Computed values

Calculations on the rock-salt NiO (100)/tetragonal InGaP$_2$ (001) [zincblende (100)] interface with r2SCAN+rVV10 yield a work of separation of 1.12 J m-2, a minimum distance across the interface d$_{min}$ of 1.94 Å and an interfacial dipole shift of -0.65 eV.

Calculations on the rhombohedral CsICl$_2$ (12$\bar{3}$2)/cubic InP (110) interface with r2SCAN+rVV10 yield a work of separation of 0.343 J m-2, a minimum distance across the interface d$_{min}$ of 2.08 Å and an interfacial dipole shift of -0.388 eV.

With r2SCAN+rVV10, we obtain for the orthorhombic Cu$_3$Sn (001)/triclinic HfZrO$_4$ (101) [baddeleyite (-101)] interface (remark: this method failed a lab check: work of separation) a work of separation of 0.854 J m-2.

With r2SCAN+rVV10, we obtain for Fddd TiGe2(010) on Fm-3m CaSe(100), fit 2 (remark: this method failed a lab check: work of separation) a work of separation of 0.584 J m-2.

Calculations on the orthorhombic ScAlN$_2$ (110) [wurtzite (10-10)]/cubic Ge (110) interface with r2SCAN+rVV10 yield a work of separation of 1.47 J m-2, a minimum distance across the interface d$_{min}$ of 1.95 Å and an interfacial dipole shift of -1.86 eV.

Calculations on the D0a TaNi$_3$ (001)/rhombohedral AlF$_3$ (10$\bar{1}$1) interface with r2SCAN+rVV10 (remark: this method failed a lab check: work of separation) yield a work of separation of 0.83 J m-2.

Calculations on the orthorhombic YGe (010)/hexagonal NbAu$_2$ (11$\bar{2}$0) interface with r2SCAN+rVV10 yield a work of separation of 2.98 J m-2, a minimum distance across the interface d$_{min}$ of 2.51 Å and a ΔΦ (YGe relative to NbAu$_2$) of -0.79 eV.

With r2SCAN+rVV10, we obtain for the β-Lu$_2$Si$_2$O$_7$ (010)/rhombohedral Ba$_3$W$_2$O$_9$ (11$\bar{2}$3) interface a work of separation of 1.14 J m-2, a minimum distance across the interface d$_{min}$ of 2.00 Å and an interfacial dipole shift of -0.426 eV.

Calculations on P63/mmc NbSe2(0001) on I4/mcm Ta2Ni(101) with r2SCAN+rVV10 yield a work of separation of 2.67 J m-2, a minimum distance across the interface d$_{min}$ of 2.27 Å and a ΔΦ (NbSe$_2$ relative to Ta$_2$Ni) of 1.33 eV.

Calculations on the orthorhombic GeF$_2$ (101)/rhombohedral MnTiO$_3$ (0001) interface with r2SCAN+rVV10 yield a work of separation of 0.89 J m-2, a minimum distance across the interface d$_{min}$ of 1.96 Å and an interfacial dipole shift of 1.25 eV.

Calculations on Pm-3m MgAu(100) on Cmce LaOS(111) with r2SCAN+rVV10 (remark: this method failed a lab check: work of separation) yield a work of separation of 1.69 J m-2.

With r2SCAN+rVV10, we obtain for the matlockite-type PbBrF (001)/tetragonal Ca$_4$Sb$_2$O (001) interface a work of separation of 0.387 J m-2, a minimum distance across the interface d$_{min}$ of 3.03 Å and an interfacial dipole shift of 0.648 eV.

With r2SCAN+rVV10, we obtain for the hexagonal InGaO$_3$ (0001)/trigonal Pd$_3$P$_2$S$_8$ (0001) interface a work of separation of 0.473 J m-2, a minimum distance across the interface d$_{min}$ of 2.58 Å and an interfacial dipole shift of 0.621 eV.

Calculations on P6/mmm VB2(10-11) on Pnma GeSe(100), fit 2 with r2SCAN+rVV10 (remark: this method failed a lab check: work of separation) yield a work of separation of 0.822 J m-2.

With r2SCAN+rVV10, we obtain for Fm-3m Pt(100) on I-42m Cu2WS4(001) (remark: this method failed a lab check: work of separation) a work of separation of 1.58 J m-2.

Calculations on C2/c Ta2O5(100) on Cmce BaSiN2(010) with r2SCAN+rVV10 yield a work of separation of 0.638 J m-2, a minimum distance across the interface d$_{min}$ of 2.97 Å and an interfacial dipole shift of 2.26 eV.